Computed values

With r²SCAN, we obtain for triclinic Ga6 Sn1 Zn1 (P-1, No. 2) a width of hyperbolic range of 0.00 eV and a mean interband ε2 from 800 to 2500 nm of 39.
Calculations on the (112) surface of Pd8In2As (P4/mmm) with r²SCAN yield a work function of 4.69 eV.
Calculations on tetragonal Ca2 Co1 H5 (I4mm, No. 107) with r²SCAN shifted to the HSE06 gap yield a refractive index at 589 nm (across c) of 2.78 and a refractive index at 589 nm (along c) of 2.31.
Calculations on triclinic Li7 O16 W5 (P1, No. 1) with r²SCAN+U yield a volume of 10.5 Å³/atom.